Computed values

formula, symmetry, functional, result
NaGeP, "R3m, no. 160", "r2SCAN, of the electrons alone, at long wavelengths", linear birefringence 0.667; optical index n 2.983
CuHg2AsSe4, "Cm, no. 8", r2SCAN+rVV10, calculated density 7.01 g/cm³; cohesive energy 2.61 eV/atom
WMoRhAl5, "P4/mmm, no. 123", PET-OMat-S (machine-learned potential), min. optical phonon freq. at Γ (imag. as negative) 76.93 cm⁻¹
Cs6Pd2Pt, "P-62m, no. 189", GGA-PBE, formation energy from the elements 0.03 eV/atom